Computed values

At the r²SCAN level, Cs2Pb2Si2O7 (P-3m1) shows a unit-cell volume of 243.9 Å³ and a number of formula units Z of 1.

According to r²SCAN, G-phase Ti6Ni16Ge7 has a cell volume of 1438 Å³ and a number of atoms in the cell of 116.